HSE06 + SOC run on rubidium permanganate [Pnma], holes in the valence band (remark: The holes are so heavy that they may hop rather than move in bands, which the calculation assumes) finished: S (300 K, doping 1e+18 cm⁻³) = 752 μV K⁻¹, S (300 K, doping 1e+19 cm⁻³) = 553 μV K⁻¹, S (300 K, doping 1e+20 cm⁻³) = 355 μV K⁻¹, S (300 K, doping 1e+21 cm⁻³) = 162 μV K⁻¹
r2SCAN + SOC run on PbBi4Te7 [P-3m1], holes (remark: The undoped crystal's own electrons and holes change the coefficient by 10 μV/K or more up to 10¹⁹ per cm³ at 300 K, up to 10²⁰ at 600 K and up to 10²⁰ at 900 K, and the second set's often at heavier doping and lower temperature too. Those values hang on the gap, and on giving electrons and holes the same relaxation time. r2SCAN usually makes a gap too narrow. HSE06 gives these bands a gap of 0.07 eV) finished: S (300 K, doping 1e+18 cm⁻³) = 84 μV K⁻¹, S (300 K, doping 1e+19 cm⁻³) = 254 μV K⁻¹, S (300 K, doping 1e+20 cm⁻³) = 115 μV K⁻¹
HSE06 + SOC run on BaAu2(SO4)4 [C2/m], holes (remark: The holes are so heavy that they may hop rather than move in bands, which the calculation assumes) finished: S (300 K, doping 1e+18 cm⁻³) = 768 μV K⁻¹, S (300 K, doping 1e+19 cm⁻³) = 569 μV K⁻¹, S (300 K, doping 1e+20 cm⁻³) = 370 μV K⁻¹, S (300 K, doping 1e+21 cm⁻³) = 161 μV K⁻¹
HSE06 + SOC run on BiSbTe2S [R3m], free carriers (electrons) finished: S (300 K, doping 1e+19 cm⁻³) = -76 μV K⁻¹, S (300 K, doping 1e+20 cm⁻³) = -42 μV K⁻¹
r2SCAN + SOC run on scheelite-type lutetium orthovanadate [I4_1/a], holes in the valence band finished: S (300 K, doping 1e+18 cm⁻³) = 725 μV K⁻¹, S (300 K, doping 1e+19 cm⁻³) = 527 μV K⁻¹, S (300 K, doping 1e+20 cm⁻³) = 332 μV K⁻¹, S (300 K, doping 1e+21 cm⁻³) = 156 μV K⁻¹
r2SCAN + SOC run on ZrSiSe [P4/nmm], holes (remark: The undoped crystal's own electrons and holes change the coefficient by 10 μV/K or more up to 10²⁰ per cm³ at 300 K, up to 10²⁰ at 600 K and up to 10²¹ at 900 K, and the second set's often at heavier doping and lower temperature too. Those values hang on the overlap, and on giving electrons and holes the same relaxation time. r2SCAN can close a real gap. HSE06 gives these bands no gap) finished: S (300 K, doping 1e+20 cm⁻³) = 34 μV K⁻¹, S (300 K, doping 1e+21 cm⁻³) = 35 μV K⁻¹
r2SCAN + SOC run on Be2RbP3O10 [C2/c], free carriers (electrons) finished: S (300 K, doping 1e+18 cm⁻³) = -415 μV K⁻¹, S (300 K, doping 1e+19 cm⁻³) = -223 μV K⁻¹, S (300 K, doping 1e+20 cm⁻³) = -74 μV K⁻¹
r2SCAN + SOC run on Sr3MoO6 [C2/m], electrons finished: S (300 K, doping 1e+18 cm⁻³) = -539 μV K⁻¹, S (300 K, doping 1e+19 cm⁻³) = -344 μV K⁻¹, S (300 K, doping 1e+20 cm⁻³) = -170 μV K⁻¹, S (300 K, doping 1e+21 cm⁻³) = -87 μV K⁻¹
r2SCAN + SOC run on BaNaBO3 [C2/m], free carriers (electrons) finished: S (300 K, doping 1e+18 cm⁻³) = -430 μV K⁻¹, S (300 K, doping 1e+19 cm⁻³) = -238 μV K⁻¹, S (300 K, doping 1e+20 cm⁻³) = -83 μV K⁻¹, S (300 K, doping 1e+21 cm⁻³) = -19 μV K⁻¹
r2SCAN + SOC run on tellurium [R-3], holes in the valence band (remark: The undoped crystal's own electrons and holes change the coefficient by 10 μV/K or more up to 10¹⁸ per cm³ at 600 K and up to 10²⁰ at 900 K, and the second set's often at heavier doping and lower temperature too. Those values hang on the gap, and on giving electrons and holes the same relaxation time. r2SCAN usually makes a gap too narrow. HSE06 gives these bands a gap of 0.77 eV) finished: S (300 K, doping 1e+18 cm⁻³) = 554 μV K⁻¹, S (300 K, doping 1e+19 cm⁻³) = 360 μV K⁻¹, S (300 K, doping 1e+20 cm⁻³) = 191 μV K⁻¹, S (300 K, doping 1e+21 cm⁻³) = 73 μV K⁻¹
HSE06 + SOC run on Cd4SiS6 [Cc], free carriers (electrons) finished: S (300 K, doping 1e+18 cm⁻³) = -304 μV K⁻¹, S (300 K, doping 1e+19 cm⁻³) = -128 μV K⁻¹, S (300 K, doping 1e+20 cm⁻³) = -35 μV K⁻¹
r2SCAN + SOC run on ZnPdF6 [R-3], electrons finished: S (300 K, doping 1e+18 cm⁻³) = -763 μV K⁻¹, S (300 K, doping 1e+19 cm⁻³) = -565 μV K⁻¹, S (300 K, doping 1e+20 cm⁻³) = -367 μV K⁻¹, S (300 K, doping 1e+21 cm⁻³) = -175 μV K⁻¹
HSE06 + SOC run on Au3CsS2 [P-3m1], free carriers (electrons) finished: S (300 K, doping 1e+18 cm⁻³) = -420 μV K⁻¹, S (300 K, doping 1e+19 cm⁻³) = -247 μV K⁻¹, S (300 K, doping 1e+20 cm⁻³) = -123 μV K⁻¹, S (300 K, doping 1e+21 cm⁻³) = -55 μV K⁻¹
HSE06 + SOC run on gold(I) fluoride [P2_1/m], holes in the valence band finished: S (300 K, doping 1e+18 cm⁻³) = 365 μV K⁻¹, S (300 K, doping 1e+19 cm⁻³) = 220 μV K⁻¹, S (300 K, doping 1e+20 cm⁻³) = 74 μV K⁻¹
r2SCAN + SOC run on Mg3N2 [R-3c], holes finished: S (300 K, doping 1e+18 cm⁻³) = 576 μV K⁻¹, S (300 K, doping 1e+19 cm⁻³) = 380 μV K⁻¹, S (300 K, doping 1e+20 cm⁻³) = 202 μV K⁻¹, S (300 K, doping 1e+21 cm⁻³) = 105 μV K⁻¹
r2SCAN + SOC run on Y2SrBa3Sb2O12 [R3], holes in the valence band finished: S (300 K, doping 1e+18 cm⁻³) = 756 μV K⁻¹, S (300 K, doping 1e+19 cm⁻³) = 558 μV K⁻¹, S (300 K, doping 1e+20 cm⁻³) = 359 μV K⁻¹, S (300 K, doping 1e+21 cm⁻³) = 159 μV K⁻¹